DFT results

When titanium chromium nitride (Ti<sub>4</sub>CrN<sub>5</sub>) [R-3m, no. 166] is calculated with BEEF-vdW, the net magnetization is 0.23 μB/atom.
When Ca2CrO3I [P4/nmm] is calculated with rVV10 (remark: without LO-TO splitting), the ω<sub>max</sub>(Γ) is 691 cm⁻¹.
When rhombohedral magnesium cyanamide (01-12)/orthorhombic SrCaGe (001) is calculated with r2SCAN+rVV10, the work of separation is 0.57 J m-2, the shortest interatomic distance across the interface is 2.61 Å and the interfacial dipole is 0.33 eV.
When yttrium cobalt oxide (YCo<sub>3</sub>O<sub>6</sub>) [C2/m, no. 12] (absolute temperature 300 K) is calculated with r2SCAN+U, the frequency ω at which the normalized cumulative κ<sub>L</sub> of 100 nm grains reaches 50% is 195 cm⁻¹ and the frequency ω at which the normalized cumulative κ<sub>L</sub> of 100 nm grains reaches 90% is 353 cm⁻¹.
When Ba<sub>3</sub>Sr<sub>3</sub>P<sub>3</sub>ICl<sub>2</sub> [Cm, no. 8] ((001) in-plane biaxial strain of -3.6%, no out-of-plane cell relaxation) is calculated with r²SCAN, the lowest optical phonon frequency at Γ (imaginary shown as negative) is 64.07 cm⁻¹.
When SrCaBiCmO6 [P-1] is calculated with r²SCAN, the effective electron mass along a direction 17° from [010] is 0.51 m₀, the electron effective mass along an axis tilted 11 degrees from [10−1] is 0.64 m₀ and the electron effective mass along an axis tilted 20 degrees from [101] is 0.70 m₀.
When the (10-11) surface of titanium niobium sulfide (TiNb<sub>3</sub>S<sub>6</sub>) [P6<sub>3</sub>22, no. 182] (terminated by S over Nb, S, S, Nb, S, S, Nb, S and Ti) is calculated with r²SCAN, the electron work function is 4.45 eV.
When cesium bismuth manganese chloride (CsBiMnCl<sub>6</sub>) [P312, no. 149] is calculated with r2SCAN+U+rVV10 shifted to the HSE06 gap, the direct absorption onset at α = 1 μm⁻¹ is 4.85 eV, the calculated absorption onset relative to the band gap is 0.06 eV, the direct absorption onset at α = 10 μm⁻¹ is 5.26 eV, the α<sub>dir</sub>(589 nm) is 0.00 per μm and the limiting efficiency of a 0.5-micrometre-thick solar cell based on the direct absorption spectrum is 0.0 %.
When V<sub>2</sub>CTe<sub>2</sub> [P-3m1, no. 164] is calculated with r2SCAN+rVV10, the ε′(633 nm) is 7.6 and the dielectric loss factor ε″ at 633 nm wavelength is 22.
When C<sub>6</sub>H<sub>5</sub>CuN<sub>4</sub>O<sub>2</sub>S [P2<sub>1</sub>/c, no. 14] is calculated with HSE06, the calculated band gap is 2.13 eV.
We ran PBEsol on IrAsSe [P213] and found that its average ε<sub>∞</sub> is 17.10, its mean long-wavelength refractive index is 4.135 and its optical anisotropy Δn (n<sub>e</sub> − n<sub>o</sub>) is 0.000.
When MgTi<sub>2</sub>Ir<sub>2</sub>CuAl<sub>2</sub> [P-4m2, no. 115] is calculated with r²SCAN, the R(450 nm) is 47 %, the R(550 nm) is 56 %, the R(633 nm) is 53 % and the R(650 nm) is 53 %.